First-principles data

| compound | space group | system | functional | result |
|---|---|---|---|---|
| MgHg2S3 | Cc | +3.6% uniaxial strain along [010], other dimensions held | DFT (r2SCAN) | lowest Γ-point phonon frequency excluding acoustic modes (imaginary reported as negative) 25.03 cm-1 |
| RbTaSCl₄ | C2, #5 | (010)-plane biaxial strain: +2% | DFT (r2SCAN) | lowest Γ-point phonon frequency excluding acoustic modes (imaginary reported as negative) 36.97 cm-1; average electronic part of the relative permittivity 3.191; n_avg (long-wavelength limit, mean over directions) 1.786 |
| Sc₂Br₄ICl | Cm, #8 | - | HSE06+D3 | lowest Γ-point phonon frequency excluding acoustic modes (imaginary reported as negative) 49.10 cm-1 |
| CuAu₂PdIn | P3m1, #156 | - | SevenNet-0 (machine-learned potential) | lowest Γ-point phonon frequency excluding acoustic modes (imaginary reported as negative) 24.66 cm-1 |
| PtSiS | Pca2₁, #29 | at a pressure of 15 GPa | DFT (r2SCAN) | lowest Γ-point phonon frequency excluding acoustic modes (imaginary reported as negative) 127.1 cm-1; average electronic part of the relative permittivity 12.82; n_avg (long-wavelength limit, mean over directions) 3.580 |
| Ni3Sn | P63/mmc | +1.6% biaxial strain in the (10-10) plane | SevenNet-l3i5 (machine-learned potential) | lowest Γ-point phonon frequency excluding acoustic modes (imaginary reported as negative) 82.97 cm-1 |
| NiCuAl₂ | R3m, #160 | - | hybrid DFT (HSE06) | lowest Γ-point phonon frequency excluding acoustic modes (imaginary reported as negative) 104.7 cm-1 |
| W₃Al₄ | I4/mmm, #139 | - | DFT-PBEsol | lowest Γ-point phonon frequency excluding acoustic modes (imaginary reported as negative) 91.72 cm-1 |
| Hf₂Ti₃Ir | R3̄m, #166 | - | DFT (r2SCAN) | lowest Γ-point phonon frequency excluding acoustic modes (imaginary reported as negative) 92.45 cm-1 |
| In3Ga3Sb2P4 | Cm | +1.6% biaxial strain in the (001) plane | DFT (r2SCAN) | lowest Γ-point phonon frequency excluding acoustic modes (imaginary reported as negative) 37.72 cm-1 |
| Li₂TeF₆ | P3̄1m, #162 | - | DFT (r2SCAN) | lowest Γ-point phonon frequency excluding acoustic modes (imaginary reported as negative) -65.08 cm-1 |
| GaAlSe2 | P-6m2 | - | PET-OMAD-S+D3(BJ) (machine-learned potential) | lowest Γ-point phonon frequency excluding acoustic modes (imaginary reported as negative) 26.98 cm-1 |
| Li₂TaBiO₆ | R3, #146 | - | SevenNet-l3i5+D3(BJ) (machine-learned potential) | lowest Γ-point phonon frequency excluding acoustic modes (imaginary reported as negative) 146.1 cm-1 |
| ScPb | Cmcm, #63 | - | DFT (r2SCAN) | lowest Γ-point phonon frequency excluding acoustic modes (imaginary reported as negative) 39.04 cm-1 |
| SrInGeH | P3m1, #156 | - | HISS | lowest Γ-point phonon frequency excluding acoustic modes (imaginary reported as negative) 98.81 cm-1 |
| SrCu₂O₂ | I4₁/amd, #141 | -1.6% [110] uniaxial strain | r2SCAN+D4 | lowest Γ-point phonon frequency excluding acoustic modes (imaginary reported as negative) 54.36 cm-1; n_avg (long-wavelength limit, mean over directions) 2.371 |